r2SCAN gives non-crystalline Ge16S61Se23 (remark: a learned potential made the glass) an εs of 5.85.

r2SCAN gives non-crystalline 70.7TiO2-20.7PbO-8.7Nb2O5 (mol%) (remark: a learned potential made the glass) an εs of 32.842.

r2SCAN gives non-crystalline Si0.94Al0.06O0.343N1.085 (remark: a learned potential made the glass) an εs of 7.658.

r2SCAN predicts that non-crystalline Ge22Se53Te25 (remark: a learned potential made the glass) has an εs of 11.133.

r2SCAN gives non-crystalline Si0.9B0.1O0.264N1.124 (remark: a learned potential made the glass) an εs of 7.823.

r2SCAN predicts that amorphous B66Al24Ba10 oxide (remark: a learned potential made the glass) has an εs of 5.930.

r2SCAN gives non-crystalline Si0.95Ba0.05O1.442N0.338 (remark: a learned potential made the glass) an εs of 5.155.

r2SCAN predicts that non-crystalline 55HfO2-45SiO2 (mol%) (remark: a learned potential made the glass) has an εs of 9.878.

r2SCAN gives non-crystalline 82.4SiO2-17.6K2O (mol%) (remark: a learned potential made the glass) an εs of 5.578.

r2SCAN gives non-crystalline 74HfO2-26SiO2 (mol%) (remark: a learned potential made the glass) an εs of 14.013.

r2SCAN predicts that amorphous Zn66W20In14 oxide (remark: a learned potential made the glass) has an εs of 17.0.

r2SCAN predicts that non-crystalline Si0.56Ba0.19B0.13Al0.12O0.74N0.63 (remark: a learned potential made the glass) has an εs of 8.348.

r2SCAN predicts that non-crystalline 82SiO2-9.3Al2O3-8.7GeO2 (mol%) (remark: a learned potential made the glass) has an εs of 4.298.

r2SCAN predicts that amorphous Sn36Zr26Mg20Ga18 oxide (remark: a learned potential made the glass) has an εs of 14.839.

r2SCAN gives non-crystalline Y0.69Si0.18La0.13O1.06N0.353 (remark: a learned potential made the glass) an εs of 20.213.

r2SCAN predicts that non-crystalline 69SiO2-14.9B2O3-16.1SrO (mol%) (remark: a learned potential made the glass) has an εs of 4.99.

r2SCAN predicts that amorphous Zn55Ge30In15 oxide (remark: a learned potential made the glass) has an εs of 10.7.

r2SCAN predicts that non-crystalline Si0.88B0.12O0.204N1.157 (remark: a learned potential made the glass) has an εs of 7.495.

r2SCAN gives non-crystalline 44.9In2O3-23.2MgO-20.3ZnO-11.6SnO2 (mol%) (remark: a learned potential made the glass) an εs of 14.711.

r2SCAN gives non-crystalline 31.8Al2O3-19.7P2O5-34.8SiO2-13.6TiO2 (mol%) (remark: a learned potential made the glass) an εs of 5.278.

r2SCAN predicts that non-crystalline 47.9SnO2-19.8In2O3-32.3GeO2 (mol%) (remark: a learned potential made the glass) has an εs of 15.904.

r2SCAN predicts that amorphous Hf83La10Sc7 oxide (remark: a learned potential made the glass) has an εs of 18.837.

r2SCAN gives non-crystalline Si0.53Al0.34Ca0.13O0.85N0.567 (remark: a learned potential made the glass) an εs of 9.19.

r2SCAN gives non-crystalline 28.1Al2O3-15.8B2O3-28.8CaO-27.3SiO2 (mol%) (remark: a learned potential made the glass) an εs of 7.327.